{"formula": "cubic CdS(110) on top of SrN₆(011)", "xc": "r2SCAN+rVV10 with HSE06 band edges", "valence band discontinuity ΔEv (positive if higher in the film) [eV]": 0.63, "conduction band discontinuity ΔEc (positive if higher in the film) [eV]": -2.18}
{"formula": "Ag₂SeF₆", "sg": "C2/m", "case": "electrons in the conduction band", "xc": "HSE06+SOC", "peak thermoelectric power factor per relaxation time at 300 K [×10¹⁰ W/(m K² s)]": 15, "peak thermoelectric power factor per relaxation time at 600 K [×10¹⁰ W/(m K² s)]": 36, "peak thermoelectric power factor per relaxation time at 900 K [×10¹⁰ W/(m K² s)]": 48}
{"formula": "MgPtAu4", "sg": "C2/c", "xc": "r2SCAN meta-GGA", "abs. cross section per particle volume (small sphere in water, 400–700 nm) [μm²/μm³]": 23, "abs. cross section per particle volume (small sphere in water, 700–1350 nm) [μm²/μm³]": 4.9}
{"formula": "La₄As₂TeS", "sg": "Imma", "xc": "r2SCAN+rVV10", "sulfur 3p density of states at the Fermi energy per eV per sulfur atom": 0.051}
{"formula": "ZnSeO₄", "sg": "Pnma", "xc": "r2SCAN meta-GGA", "distance between the nearest selenium and oxygen atoms [angstrom]": 1.64, "distance between the nearest zinc and oxygen atoms [angstrom]": 1.97}
{"formula": "defect chalcopyrite Ga₂CoS₄", "xc": "r2SCAN shifted to the HSE06 gap", "ordinary index no at 589 nm (E ⊥ c)": 2.45, "index of refraction along c at a wavelength of 589 nm": 2.41}
{"formula": "AlAgTeS", "sg": "Cc", "xc": "r2SCAN and r2SCAN+rVV10", "remark": "signs depend on the cell's orientation", "linear EO (Pockels) coefficient r42 [pm/V]": -2.40, "linear EO (Pockels) coefficient r51 [pm/V]": 2.32, "linear EO (Pockels) coefficient r13 [pm/V]": 2.02, "linear EO (Pockels) coefficient r23 [pm/V]": -1.96, "linear EO (Pockels) coefficient r53 [pm/V]": 1.54, "linear EO (Pockels) coefficient r31 [pm/V]": 1.24}
{"formula": "NaI₃O₈", "sg": "P-4", "case": "calculated at 300 K", "xc": "r2SCAN meta-GGA", "frequency at 50% cumulative lattice thermal conductivity [cm⁻¹]": 31, "frequency at 90% cumulative lattice thermal conductivity [cm⁻¹]": 155}